Computed values

We ran PET-OMat-S (machine-learned potential) on SrZrSi2 [No. 38] and found that its cell volume is 184.4 Å³ and its number of atoms in the cell is 8. We ran PBEsol on MgPdCd [No. 129] and found that its cell volume (Z = 2) is 113.9 Å³. We ran r2SCAN on Mg2Ni3Al2 [I4/mmm] and found that its cell volume is 192.6 Å³ and its number of formula units Z is 2. We ran PBE on FeNiO2 [No. 10] and found that its cell volume (4 atoms) is 38.47 Å³ and its volume per atom is 9.618 Å³.